{"compound": "Al2Cu3Zn", "space_group": "No. 74", "method": "r²SCAN", "DOS near EF (about ±0.4 eV) [states/eV per atom]": 0.173}